DFT results

Within DFT (r2SCAN), the hafnium tungsten carbide HfWC (#156) is found to have a unit cell volume (Z = 1) of 42.00 Å³.
Within DFT-PBEsol, Co8InGeAl6 (Fmmm) is found to have a conventional cell volume (64 atoms) of 752.2 Å³.
CdZnO2 (I41/amd) was studied in DFT (r2SCAN), where its unit cell volume equals 185.2 Å³, its number of atoms in the cell equals 16 and its volume per atom equals 11.57 Å³.
cadmium indium telluride (#87) was studied in hybrid DFT (HSE06), where its volume of the conventional unit cell equals 513.0 Å³ and its number of formula units Z equals 2.
intermetallic TiZrCrRu (#99) was studied in DFT (r2SCAN), where its unit cell volume (4 atoms) equals 64.15 Å³.
Within DFT-PBEsol, elemental gallium (#220) is found to have a conventional cell volume of 210.4 Å³ and a number of atoms in the cell of 12.
Within MACE-MPA-0 (machine-learned potential), intermetallic Mg3Hf3Tl2 (#38) is found to have a volume of the conventional unit cell of 355.3 Å³ and a number of formula units Z of 2.
SrCdB8O14 (#6) was studied in DFT (r2SCAN), where its volume of the conventional unit cell (48 atoms) equals 395.5 Å³.